DFT-HSE06 predicts that In4ZnMgSe8 (space group No. 160) (remark: doubtful: it includes the strain energy of another functional's geometry) has an enthalpy of formation of -0.7 eV atom⁻¹.
vdW-DF-cx predicts that RuRh2 (space group No. 71) has an enthalpy of formation of 0.0 eV atom⁻¹.
r2SCAN-L predicts that NiPtNb2 (space group No. 123) has an enthalpy of formation of -0.4 eV atom⁻¹.
DFT-r2SCAN gives Ga3Au4CaSr2 (space group No. 115) an enthalpy of formation of -0.7 eV atom⁻¹.
DFT-r2SCAN predicts that Ta4Tl2O11 (space group No. 15) has an enthalpy of formation of -2.7 eV atom⁻¹.
DFT-PBEsol predicts that Sn2NaAgI6 (space group No. 146) has an enthalpy of formation of -0.7 eV atom⁻¹.
DFT-r2SCAN gives Ti3SiN2 (space group No. 194) an enthalpy of formation of -1.5 eV atom⁻¹.
r2SCAN+U gives USr2NaF8 (space group No. 139) an enthalpy of formation of -3.9 eV atom⁻¹.